Simulation summary

CsK2Sb [Fm-3m]
functional: r2SCAN+rVV10
formation energy: -0.59 eV per atom

Hg5Pt3 [No. 65]
functional: r2SCAN-L
formation energy: 0.14 eV per atom

InSn3 [No. 71]
functional: r2SCAN
formation energy: 0.09 eV per atom

AlAuCuPd [No. 216]
functional: r2SCAN
formation energy: -0.45 eV per atom

HgNa2SSe3Si [No. 8]
functional: r2SCAN+D3(BJ)
remark: doubtful: it includes the strain energy of another functional's geometry
formation energy: -0.83 eV per atom

BiHfInSe [No. 35]
functional: r2SCAN+rVV10
formation energy: -0.66 eV per atom

Al17Ba7CuSe32 [No. 1]
functional: r2SCAN
formation energy: -1.39 eV per atom

europium titanium oxide (EuTiO3) [No. 221]
functional: r2SCAN+D4
formation energy: -3.51 eV per atom

Pb3S2Se2Sn [No. 25], (1,1) superlattice
functional: WC
remark: doubtful
formation energy: -0.58 eV per atom

GaSrZn3 [No. 107]
functional: LDA
remark: doubtful: it includes the strain energy of another functional's geometry
formation energy: -0.29 eV per atom

IrO5SrZn [No. 15]
functional: r2SCAN
formation energy: -1.61 eV per atom

Al31Ba16O64Tl [No. 1]
functional: r2SCAN
formation energy: -3.26 eV per atom